Task: estimate the HSE06+D3(BJ) result for C10H6O6 in C2/c (remark: doubtful).
Answer: hole mass (harmonic mean over directions) 4.065 m_e

Task: estimate the DFT (r2SCAN) result for Ti2Pd2InBi in No. 122.
Answer: field gradient Vzz (Ti) -1.88 ×10²¹ V/m², field gradient's asymmetry (Ti) 0.93, quadrupole coupling size (Ti) 11.2 MHz, highest NQR line (Ti) 2.18 MHz, field gradient Vzz (In) -1.40 ×10²¹ V/m² and field gradient's asymmetry (In) 0.00

Task: estimate the r²SCAN+rVV10 result for ThTcCl in No. 166.
Answer: states at Fermi level with spin-orbit coupling 0.64 per eV per atom

Q: What does DFT (r2SCAN) give for ZrVSi in I4/mmm?
A: The nearest neighbours (V–Si) is 2.59 Å and the nearest neighbours (Zr–Si) is 2.72 Å.

Task: estimate the r²SCAN+rVV10 result for CaIn4SnSe8 in No. 160.
Answer: elastic constant (C11) 70.5 GPa, elastic constant (C12) 44.7 GPa, elastic constant (C13) 44.9 GPa, elastic constant (C33) 67.0 GPa, elastic constant (C44) 5.2 GPa and elastic constant (C14) 5.4 GPa

Task: estimate the hybrid DFT (HSE06) result for Fe2Ti3Sn(PO4)6 in No. 1.
Answer: calculated least direct gap 1.41 eV and calculated band gap with spin-orbit coupling 1.41 eV

Task: estimate the DFT (r2SCAN) result for AcGaTiO5 in C2/c.
Answer: energy above hull 31 meV/atom, cohesive energy 6.28 eV/atom, density 6.66 g/cm³ and formation energy with spin-orbit coupling -3.121 eV/atom

Q: What does DFT (PBEsol) give for Pd2Ni3In2 in C2/m?
A: The elastic Debye temperature is 279.6 K.

Task: estimate the r²SCAN, from the optical spectrum result for Ca2LaIr in Pnma.
Answer: plasma energy of the free electrons 1.76 eV

Q: What does DFT (r2SCAN) give for Y4MoAl3 in No. 139?
A: The formation energy is -0.26 eV/atom.

Task: estimate the DFT (r2SCAN) result for BaAg2AuZn in Imm2.
Answer: elastic constant (C44) 11.7 GPa, elastic constant (C55) 10.1 GPa and elastic constant (C66) 6.5 GPa

Task: estimate the DFT (LDA) result for NaLiTa2O6 in No. 146 (R3 ordered phase, 50% dissimilar pairs).
Answer: calculated band gap 2.02 eV

Task: estimate the r²SCAN + SOC result for hole-type charge carriers in Li2B10H10 (lithium closo-decaborate) in No. 181 (remark: The holes are so heavy that they may hop rather than move in bands, which the calculation assumes).
Answer: Seebeck coefficient at 300 K (doping 1e+18 per cm³) 791 μV/K, Seebeck coefficient at 300 K (doping 1e+19 per cm³) 593 μV/K, Seebeck coefficient at 300 K (doping 1e+20 per cm³) 395 μV/K and Seebeck coefficient at 300 K (doping 1e+21 per cm³) 204 μV/K

Task: estimate the DFT (PBEsol) result for Fe3Pt2 in No. 139.
Answer: volume 12.8 Å³/atom

Task: estimate the DFT (r2SCAN) result for the (100) Ru2Si surface in No. 12 (Ru-terminated, with Si beneath).
Answer: outer atoms move out from slab middle (Ru) -0.15 Å

Q: What does HSE06+D3(BJ) give for C4H12Br2CuN20 in P4nc (on the lattice of C4H12Cl2CuN20)?
A: The calculated band gap is 3.04 eV.

Q: What does DFT (r2SCAN) give for SrAu10In2 in Fmmm?
A: The field gradient Vzz (Sr) is 1.95 ×10²¹ V/m², the field gradient's asymmetry (Sr) is 0.53, the quadrupole coupling size (Sr) is 14.4 MHz, the highest NQR line (Sr) is 2.34 MHz, the field gradient Vzz (In) is 3.37 ×10²¹ V/m² and the field gradient's asymmetry (In) is 0.97.

Q: What does PET-OMAD-S+D3(BJ) (machine-learned potential) give for InGa3Te3S in No. 156?
A: The shear modulus (Hill average) is 20.16 GPa, the Young's modulus (Hill average) is 50.85 GPa, the elastic constant C11 is 76.76 GPa, the elastic constant C12 is 24.79 GPa, the elastic constant C13 is 15.99 GPa and the elastic constant C33 is 57.31 GPa.

Task: estimate the RPA@r²SCAN result for CoAgCuAl in Pmmm (remark: doubtful: a missing or small moment may come from starting with too little spin, or none).
Answer: formation energy 0.00 eV/atom

Q: What does DFT (r2SCAN) give for K3Bi3Ti4V2O18 in No. 3 (remark: without LO-TO splitting)?
A: The highest zone-center phonon frequency is 881 cm-1.

Q: What does r²SCAN + SOC give for CB electrons in Ir4Si5 in No. 11 (remark: The undoped crystal's own electrons and holes change the coefficient by 10 μV/K or more up to 10²¹ per cm³ at 300 K, up to 10²¹ at 600 K and up to 10²¹ at 900 K, and the second set's often at heavier doping and lower temperature too. Those values hang on the overlap, and on giving electrons and holes the same relaxation time. HSE06 gives these bands no gap)?
A: The Seebeck coefficient at 300 K (doping 1e+18 per cm³) is -1 μV/K, the Seebeck coefficient at 300 K (doping 1e+19 per cm³) is -1 μV/K, the Seebeck coefficient at 300 K (doping 1e+20 per cm³) is -1 μV/K and the Seebeck coefficient at 300 K (doping 1e+21 per cm³) is 0 μV/K.

Q: What does r²SCAN+rVV10 give for the cubic Ar(111)/hexagonal SrTa4O11(11-20) interface?
A: The shortest distance across is 3.13 Å.

Task: estimate the r²SCAN+U result for NaYPuCl6 in P-31c.
Answer: other spins edge below the valence band top 4.70 eV and other spins edge above the conduction band bottom 0.19 eV

Task: estimate the r²SCAN+rVV10 result for the (10-11) surface of AgInTeSe in R3m (ending in half a plane of Te over Ag).
Answer: work function 5.48 eV

Q: What does DFT (r2SCAN) give for Ba4Pt3O9 in No. 1?
A: The bulk over shear modulus is 2.45, the longitudinal sound speed is 4.32 km/s, the transverse sound speed is 2.22 km/s, the mean sound speed is 2.49 km/s, the Debye temperature is 295 K and the minimum lattice thermal conductivity is 0.77 W/(m K).

Q: What does hybrid DFT (HSE06) give for CuNi2AuN in No. 123?
A: The density of states within about 0.2 eV of the Fermi level is 0.270 states/eV per atom.

Q: What does DFT (r2SCAN) give for RbUO3Br in No. 11?
A: The field gradient Vzz (Br) is -12.1 ×10²¹ V/m², the field gradient's asymmetry (Br) is 0.13, the quadrupole coupling size (Br) is 90.7 MHz and the highest NQR line (Br) is 45.5 MHz.

Q: What does DFT (r2SCAN) give for HfFe6Si6 in No. 191?
A: The states at Fermi level with spin-orbit coupling is 0.35 per eV per atom and the cohesive energy with spin-orbit coupling is 5.10 eV/atom.

Task: estimate the DFT (r2SCAN) result for BaAg3Cd2 in No. 191.
Answer: field gradient Vzz (Cd) -6.67 ×10²¹ V/m² and field gradient's asymmetry (Cd) 0.00

Task: estimate the HSE06+D3 result for GeH3Cl in Cmc21 (at 1 GPa) (remark: doubtful).
Answer: hole mass (harmonic mean over directions) 1.280 m_e

Task: estimate the DFT (r2SCAN) result for Mg2Zn3SeS4 in No. 119.
Answer: largest Pockels coefficient 1.20 pm/V, largest n3r 12.7 pm/V and largest n3r over the permittivity along the field 1.67 pm/V

Q: What does r²SCAN on a learned potential's paths give for N diffusion via vacancies in Mo3N2 in No. 166 (path: the easiest)?
A: The migration barrier is 2.42 eV.